Simulation summary

Compound, Symmetry, Method, Result
cubic MgAuPtAl intermetallic, #216, r²SCAN, unit-cell volume 250.7 Å³; number of formula units Z 4
monoclinic scandium bismuth oxide (Sc2Bi4O9), #12, r²SCAN, unit-cell volume 485.4 Å³; number of atoms in the cell 30
tetragonal scandium titanium silicide (ScTiSi), #129, r²SCAN, unit-cell volume (6 atoms) 109.2 Å³; volume per atom 18.20 Å³
simple cubic elemental antimony, -, PBEsol, unit-cell volume 28.99 Å³; number of atoms in the cell 1
Li2BeSiO4, I-42m, r²SCAN, unit-cell volume (Z = 2) 137.6 Å³
hexagonal calcium zirconium platinum arsenide (CaZrPt2As2), #194, r²SCAN, unit-cell volume 237.1 Å³; number of formula units Z 2; volume per atom 19.76 Å³
orthorhombic cesium vanadium trioxide, #57, LDA, unit-cell volume 351.4 Å³; number of formula units Z 4
tetragonal barium cobalt tantalum oxide (Ba2CoTaO6), #123, LDA, unit-cell volume (10 atoms) 125.2 Å³
monoclinic Sn2Si3Se6, #5, r²SCAN, unit-cell volume 530.8 Å³; number of formula units Z 2
cubic LaAgZn2 intermetallic, #225, vdW-DF-cx, unit-cell volume (16 atoms) 316.2 Å³
Mg2VB5, R-3m, r²SCAN, unit-cell volume (hexagonal axes) 457.4 Å³; number of atoms in the cell 48; volume per atom 9.530 Å³
orthorhombic tungsten palladium boride (W2PdB2), #71, PET-OMat-S (machine-learned potential), unit-cell volume 115.1 Å³; number of atoms in the cell 10
OI-hafnium(IV) oxide, -, SevenNet-0 (machine-learned potential), unit-cell volume 279.6 Å³; number of formula units Z 8
Fe3Ni12Zn, P4/mmm, r²SCAN, unit-cell volume 173.9 Å³; number of formula units Z 1
Pt2GeSi, Pmma, PET-OMAD-S (machine-learned potential), unit-cell volume (8 atoms) 120.8 Å³
tetragonal LaNi2Sn2 intermetallic, #139, PBE, unit-cell volume 216.7 Å³; number of atoms in the cell 10